Compound & Symmetry & Functional & Volume of the conventional unit cell (3 atoms) [Å³] \\
\hline
trigonal HfWC & P3m1, no. 156 & PET-OMat-S (machine-learned potential) & 42.45 \\